trigonal AgTi₂TaS₆ (space group P3̄1m, No. 162) by r2SCAN+rVV10 -> density 4.95 g/cm³, energy above competing phases 38 meV/atom, cohesive energy 5.22 eV/atom, states at Fermi level 0.47 per eV per atom
trigonal CsCu₃O₂ (space group P3̄m1, No. 164) by r²SCAN -> density 4.68 g/cm³, energy above competing phases -13 meV/atom, cohesive energy 3.83 eV/atom
orthorhombic MnFe₂Se₄ (space group I222, No. 23) by r²SCAN -> density 4.58 g/cm³, energy above competing phases 44 meV/atom, cohesive energy 3.75 eV/atom
cubic Na₂Cd₂O₃ (space group F4̄3m, No. 216) by r2SCAN+U -> density 4.95 g/cm³
triclinic Pb₃W₂Tc₂O₁₃ (space group P1, No. 1) by r²SCAN -> density 8.10 g/cm³, energy above competing phases 17 meV/atom, cohesive energy 5.55 eV/atom
TaVMoP3 (space group P3m1) by PBEsol -> density 8.208 g/cm³, mean distance to the nearest neighbour 2.418 Å, lattice constant a 3.201 Å, lattice constant c 9.595 Å, mean distance from the V site to its 6 nearest neighbours 2.378 Å
hexagonal Ba₂FeTcO₆ (space group P6₃mc, No. 186) by r²SCAN -> density 6.39 g/cm³, energy above competing phases 21 meV/atom, cohesive energy 5.55 eV/atom, states at Fermi level 0.34 per eV per atom
YRuSi (space group Pnma) by r²SCAN -> density 6.76 g/cm³, energy above competing phases 20 meV/atom, cohesive energy 5.89 eV/atom, states at Fermi level 0.76 per eV per atom
Na2TeO3 (space group Cc) by r²SCAN -> density 4.17 g/cm³, energy above competing phases 15 meV/atom, cohesive energy 3.77 eV/atom
rhombohedral Ti₈Rh (space group R3̄, No. 148) by PBE -> density 5.38 g/cm³, energy above competing phases 27 meV/atom, cohesive energy 5.51 eV/atom, states at Fermi level 1.67 per eV per atom
monoclinic (SOCl₂)₂(Cl₂) (space group C2/m, No. 12) by r2SCAN+D4 -> density 1.91 g/cm³
rhombohedral LaCeAl₂O₆ (space group R32, No. 155) by r²SCAN -> density 6.58 g/cm³, cohesive energy 6.81 eV/atom
3R-tantalum carbosulfide by r²SCAN -> density 8.77 g/cm³, cohesive energy 6.95 eV/atom, states at Fermi level 0.27 per eV per atom
orthorhombic Li₂MnCl₄ (space group Cmmm, No. 65) by r2SCAN+U+rVV10 -> density 2.58 g/cm³, energy above competing phases 1 meV/atom
pyrite-type magnesium ditelluride (space group Pa3̄, No. 205) by rev-vdW-DF2 -> density 5.27 g/cm³, energy above competing phases -15 meV/atom
hexagonal YHg₃ (space group P6₃/mmc, No. 194) by r²SCAN -> density 12.27 g/cm³, energy above competing phases -52 meV/atom, cohesive energy 1.80 eV/atom, states at Fermi level 0.47 per eV per atom